r2SCAN with HSE06 band edges predicts that the point defect Li(Zn) in chalcopyrite-type SnZnP₂ has a (−/0) level relative to the valence band maximum of 0.04 eV and a (−/0) level's depth below the conduction band minimum of 1.63 eV.
HSE06 predicts that the (Ta(Hf) + Nᵢ) complex in monoclinic HfO₂ (remark: Ta_Hf–N_i can rearrange into a lower defect) has a (4−/3−) level relative to the valence band maximum of 5.65 eV and a (4−/3−) level's depth below the conduction band minimum of 0.04 eV.
HSE06 gives Al vacancy in YAlTeO6 (P-31c) a (3−/−) level relative to the valence band maximum of 2.30 eV and a (3−/−) level's depth below the conduction band minimum of 3.34 eV.
HSE06 gives Zr on La's site in SrLaGa3O7 (Cmm2) a (−/+) level relative to the valence band maximum of 4.45 eV and a (−/+) level's depth below the conduction band minimum of 0.59 eV.
r2SCAN with HSE06 band edges predicts that the point defect Mg(La) in Zn₃LaAs₃ (No. 62) has a (−/0) level relative to the valence band maximum of 0.01 eV and a (−/0) level's depth below the conduction band minimum of 0.44 eV.
HSE06 gives the point defect N(P) in HgP₂ (No. 96) (site multiplicity 8, Wyckoff letter b, coordinates 0.02, 0.02, 0.63) (remark: further charges may be stable) a (2−/0) level relative to the valence band maximum of 1.75 eV and a (2−/0) level's depth below the conduction band minimum of 0.07 eV.
r2SCAN with HSE06 band edges gives the point defect Ge(P) in Ir₂CaP₂ (No. 154) a (−/0) level relative to the valence band maximum of 0.01 eV and a (−/0) level's depth below the conduction band minimum of 0.72 eV.
r2SCAN with HSE06 band edges predicts that the point defect V(N) in Zr₂N₂Se (No. 194) (remark: further charges may be stable) has a (2+/3+) level relative to the valence band maximum of 0.17 eV, a (2+/3+) level's depth below the conduction band minimum of 0.99 eV, a (+/2+) level relative to the valence band maximum of 0.46 eV, a (+/2+) level's depth below the conduction band minimum of 0.69 eV, a (0/+) level relative to the valence band maximum of 1.14 eV and a (0/+) level's depth below the conduction band minimum of 0.01 eV.
r2SCAN with HSE06 band edges predicts that the point defect N(O) in tetragonal MgBa₂Si₂O₇ (Wyckoff 2c, x = 0, y = 0.5, z = 0.86) has a (0/+) level relative to the valence band maximum of 1.10 eV, a (0/+) level's depth below the conduction band minimum of 5.17 eV, a (−/0) level relative to the valence band maximum of 2.63 eV and a (−/0) level's depth below the conduction band minimum of 3.64 eV.
DD-RSH-CAM predicts that the point defect Oᵢ in kappa-Al₂O₃ (remark: further charges may be stable) has a (2−/0) level relative to the valence band maximum of 5.02 eV and a (2−/0) level's depth below the conduction band minimum of 4.06 eV.
r2SCAN+rVV10 with HSE06 band edges gives Sn vacancy in 4H-SnS2 (P63mc) a (2+/4+) level relative to the valence band maximum of 0.62 eV, a (2+/4+) level's depth below the conduction band minimum of 1.53 eV, a (+/2+) level relative to the valence band maximum of 0.94 eV, a (+/2+) level's depth below the conduction band minimum of 1.21 eV, a (0/+) level relative to the valence band maximum of 0.98 eV and a (0/+) level's depth below the conduction band minimum of 1.17 eV.
HSE06 predicts that the point defect W(Sc) in W₃Sc₂O₁₂ (No. 60) has a (2+/3+) level relative to the valence band maximum of 1.86 eV, a (2+/3+) level's depth below the conduction band minimum of 3.89 eV, a (+/2+) level relative to the valence band maximum of 2.83 eV, a (+/2+) level's depth below the conduction band minimum of 2.92 eV, a (0/+) level relative to the valence band maximum of 3.76 eV and a (0/+) level's depth below the conduction band minimum of 1.98 eV.
HSE06 predicts that the point defect V(F) in BaZnBO₃F (No. 174) has a (−/+) level relative to the valence band maximum of 4.03 eV and a (−/+) level's depth below the conduction band minimum of 1.45 eV.
DD-RSH-CAM gives the point defect V(N) in MgCa₂Li₄Si₂N₆ (No. 12) (Wyckoff 8j, x = 0.18, y = 0.14, z = 0.25) (remark: further charges may be stable) a (−/0) level relative to the valence band maximum of 4.50 eV, a (−/0) level's depth below the conduction band minimum of 1.04 eV, a (3−/−) level relative to the valence band maximum of 4.62 eV and a (3−/−) level's depth below the conduction band minimum of 0.93 eV.
DD-RSH-CAM gives F on Se's site in Ba4SeS3 (Cmmm) (remark: further charges may be stable) a (0/+) level relative to the valence band maximum of 3.68 eV and a (0/+) level's depth below the conduction band minimum of 0.04 eV.
DD-RSH-CAM predicts that Si on Al's site in La3MgAlS7 (P63) has a (−/+) level relative to the valence band maximum of 3.49 eV and a (−/+) level's depth below the conduction band minimum of 0.26 eV.
HSE06 gives the point defect Mgᵢ in Mg₂TeSe (No. 156) (remark: further charges may be stable) a (+/2+) level relative to the valence band maximum of 1.97 eV and a (+/2+) level's depth below the conduction band minimum of 0.69 eV.
HSE06 predicts that Ni on Sn's site in Zn2SnSiAs4 (I-4) has a (2−/−) level relative to the valence band maximum of 0.73 eV and a (2−/−) level's depth below the conduction band minimum of 0.64 eV.
r2SCAN with HSE06 band edges predicts that the point defect V(B) in dolomite-type MgSnB₂O₆ has a (+/2+) level relative to the valence band maximum of 1.11 eV, a (+/2+) level's depth below the conduction band minimum of 4.73 eV, a (0/+) level relative to the valence band maximum of 2.72 eV, a (0/+) level's depth below the conduction band minimum of 3.12 eV, a (−/0) level relative to the valence band maximum of 2.87 eV and a (−/0) level's depth below the conduction band minimum of 2.97 eV.
HSE06 predicts that the point defect Hᵢ in MgCu₂SiTeSe₃ (No. 8) has a (−/+) level relative to the valence band maximum of 0.64 eV and a (−/+) level's depth below the conduction band minimum of 1.14 eV.
r2SCAN with HSE06 band edges predicts that the point defect F(O) in Ruddlesden–Popper Zr₂Ba₃O₇ (4e (0, 0, 0.31)) (remark: further charges may be stable) has a (0/+) level relative to the valence band maximum of 4.68 eV and a (0/+) level's depth below the conduction band minimum of 0.00 eV.
r2SCAN+rVV10 with HSE06 band edges predicts that the point defect N(O) in ZrOTe (No. 129) has a (−/0) level relative to the valence band maximum of 0.02 eV and a (−/0) level's depth below the conduction band minimum of 1.27 eV.
PBE0 gives the (La(Ca) + Fᵢ) complex in cubic CaF₂ (remark: the host may rearrange around La_Ca–F_i(-1)) a (−/0) level relative to the valence band maximum of 9.46 eV.
DD-RSH-CAM predicts that Li on Zn's site in Cd4ZnS5 (R3m) has a (−/+) level relative to the valence band maximum of 0.84 eV and a (−/+) level's depth below the conduction band minimum of 1.94 eV.